{"compound": "RhTe(10-10) (P63/mmc)/Fe3O4(110) (Fd-3m) junction", "method": "r2SCAN+rVV10", "ideal work of separation [J/m2]": 1.00, "shortest nearest-neighbour distance across the interface [Å]": 2.58, "contact potential difference Φ(RhTe) − Φ(Fe3O4) [eV]": -0.18}
{"compound": "HfH2(112) (I4/mmm)/Sc2O3(100) (Ia-3) junction", "method": "r2SCAN+rVV10", "remark": "this method failed a lab check: work of separation", "ideal work of separation [J/m2]": 1.67}
{"compound": "InOF(101) (Fddd)/GeTe(11-20) (R3m) junction", "method": "r2SCAN+rVV10", "ideal work of separation [J/m2]": 0.615, "shortest nearest-neighbour distance across the interface [Å]": 1.98, "interfacial dipole [eV]": 0.230}
{"compound": "Zn(0001)–Hf-terminated SrHfO3(101) interface", "method": "r2SCAN+rVV10", "remark": "this method failed a lab check: a work of adhesion's change between two substrates", "ideal work of separation [J/m2]": 0.85, "W_ad (capped at 2γ_metal) [J/m2]": 0.85, "Young's contact angle [°]": 62}
{"compound": "PbTiO3(100) (P4mm)/As2Te3(100) (C2/m) junction", "method": "r2SCAN+rVV10", "ideal work of separation [J/m2]": 0.29, "shortest nearest-neighbour distance across the interface [Å]": 2.99, "interfacial dipole [eV]": 0.36}
{"compound": "CdSe(110) (F-43m)/CdZnTe2(112) (P-4m2) [zincblende (110)] junction", "method": "r2SCAN+rVV10", "ideal work of separation [J/m2]": 0.869, "shortest nearest-neighbour distance across the interface [Å]": 2.46, "interfacial dipole [eV]": -0.0155}
{"compound": "GaSb(110) (F-43m)/LaYO3(001) (Pnma) junction", "method": "r2SCAN+rVV10", "ideal work of separation [J/m2]": 1.40, "shortest nearest-neighbour distance across the interface [Å]": 1.92}
{"compound": "TaSi2(10-11) (P6422)/Ga2Te5(100) (I4/m) junction", "method": "r2SCAN+rVV10", "remark": "this method failed a lab check: work of separation", "ideal work of separation [J/m2]": 1.25}
{"compound": "Fd-3m LaMg2(111) on Cmcm Ta3N5(001)", "method": "r2SCAN+rVV10", "remark": "this method failed a lab check: work of separation", "ideal work of separation [J/m2]": 2.91}
{"compound": "K3OI(100) (Pm-3m)/BiVO4(010) (C2/c) junction", "method": "r2SCAN+rVV10", "ideal work of separation [J/m2]": 1.69, "shortest nearest-neighbour distance across the interface [Å]": 2.14, "interfacial dipole [eV]": -4.35}
{"compound": "Pnma GeSe(001) on Fm-3m SrO(100)", "method": "r2SCAN+rVV10", "ideal work of separation [J/m2]": 0.806, "shortest nearest-neighbour distance across the interface [Å]": 1.88, "interfacial dipole [eV]": 2.39}
{"compound": "Pt2B(0001) (P63/mmc)/Al2O3(01-12) (R-3c) junction", "method": "r2SCAN+rVV10", "remark": "this method failed a lab check: work of separation", "ideal work of separation [J/m2]": 1.46}